We ran HSE12 on wurtzite InSb (P63mc) and found that its unit cell volume is 138.9 Å³ and its number of atoms in the cell is 4.
We ran r²SCAN on BaCa2LaNi (P4/mmm) and found that its unit cell volume is 186.4 Å³ and its number of atoms in the cell is 5.
We ran GGA-PBEsol on the Ru-Cu-Al compound Ru2CuAl (Pmmm) and found that its unit cell volume (Z = 1) is 51.41 Å³.
When Li2MgB2 (lithium magnesium boride) (P-6m2) is calculated with r²SCAN, the unit cell volume (5 atoms) is 67.95 Å³.
When Te8S (C2) is calculated with LDA, the unit cell volume is 549.3 Å³ and the number of formula units Z is 2.
We ran HISS on InGaAs2 (indium gallium arsenide) (R3m) and found that its unit cell volume (hexagonal axes) is 603.3 Å³ and its number of formula units Z is 6.
We ran r²SCAN on YAuSSe (Cmm2) and found that its unit cell volume (16 atoms) is 365.6 Å³.
We ran r²SCAN+rVV10 on Mg3HgTe4 (P-43m) and found that its unit cell volume (8 atoms) is 269.4 Å³ and its volume per atom is 33.68 Å³.
We ran r²SCAN on CsCuO (Cmcm) and found that its unit cell volume is 312.7 Å³ and its number of atoms in the cell is 12.
We ran PBE+U on Tl5VF8 (thallium vanadium fluoride) (R-3m) and found that its unit cell volume (hexagonal axes, 42 atoms) is 975.7 Å³.
We ran GGA-PBEsol on CuScO2 (R-3m) and found that its unit cell volume (hexagonal axes, 12 atoms) is 126.4 Å³ and its volume per atom is 10.54 Å³.
When CuHfF7 (P21) is calculated with r²SCAN+rVV10, the unit cell volume is 210.1 Å³ and the number of formula units Z is 2.
We ran r²SCAN+rVV10 on the Ta-Co-Al compound TaCo4Al5 (P4/mmm) and found that its unit cell volume (10 atoms) is 122.1 Å³.
When TlCu2IBr2 (P21/m) is calculated with r²SCAN+rVV10, the unit cell volume is 321.5 Å³, the number of atoms in the cell is 12 and the volume per atom is 26.79 Å³.
When LuGaO3 (lutetium gallium oxide) (R-3c) is calculated with r²SCAN+D3(BJ)-ATM, the unit cell volume (hexagonal axes) is 319.6 Å³, the number of atoms in the cell is 30 and the volume per atom is 10.65 Å³.
When SrCaTiSnO6 (I-4) is calculated with SevenNet-0 (machine-learned potential), the unit cell volume is 252.0 Å³ and the number of formula units Z is 2.
When Hg2SSe (Cm) is calculated with GGA-PBEsol, the unit cell volume is 435.9 Å³ and the number of formula units Z is 4.
We ran GGA-PBEsol on ZrVC2 (P4/mmm) and found that its unit cell volume (Z = 1) is 43.28 Å³ and its volume per atom is 10.82 Å³.
We ran PBEsol+D3 on KNO3 phase IV (Pnma) and found that its unit cell volume (Z = 4) is 300.3 Å³.
When CsRhF7 (cesium rhodium fluoride) (R3) is calculated with r²SCAN, the unit cell volume (hexagonal axes) is 492.5 Å³ and the number of formula units Z is 3.
We ran r²SCAN on Cr2Ti3Hf2N7 (chromium titanium hafnium nitride) (R3m) and found that its unit cell volume (hexagonal axes) is 417.4 Å³ and its number of formula units Z is 3.
We ran GGA-PBEsol on the Ta-Ti-Mo compound TaTiMo (P3m1) and found that its unit cell volume (3 atoms) is 48.89 Å³.
When Zr5In3 (Cmmm) is calculated with PET-OMAD-S (machine-learned potential), the unit cell volume is 343.0 Å³ and the number of atoms in the cell is 16.
We ran LDA on Sr2PbNbO6 (strontium lead niobium oxide) (Fm-3m) and found that its unit cell volume is 591.2 Å³ and its number of atoms in the cell is 40.
We ran GGA-PBE on the Pr-Co-In-Ga compound Pr4CoIn6Ga6 (Im-3m) and found that its unit cell volume (Z = 2) is 775.9 Å³.
We ran PET-OMAD-S+D3(BJ) (machine-learned potential) on h-ScN and found that its unit cell volume (4 atoms) is 51.39 Å³.
When rutile TiO2 is calculated with PET-OMat-S+D3(BJ) (machine-learned potential), the unit cell volume (6 atoms) is 63.04 Å³.
When Bi7Cu16HfO32 (bismuth copper hafnium oxide) (C2) is calculated with r²SCAN+U, the unit cell volume is 1275 Å³ and the number of formula units Z is 2.
We ran PET-OMat-S (machine-learned potential) on HfMoTi2O8 (hafnium molybdenum titanium oxide) (Cmm2) and found that its unit cell volume (Z = 2) is 276.7 Å³.
When Ti2CN (P-3m1) is calculated with SCAN, the unit cell volume is 117.7 Å³, the number of formula units Z is 3 and the volume per atom is 9.807 Å³.
When the Ca-Ag-In compound Ca2Ag3In2 (C2/m) is calculated with PET-MAD-S 1.6 (machine-learned potential), the unit cell volume (Z = 2) is 335.9 Å³ and the volume per atom is 23.99 Å³.
When As2Te3 (P63) is calculated with r²SCAN+D4, the unit cell volume (Z = 2) is 346.5 Å³.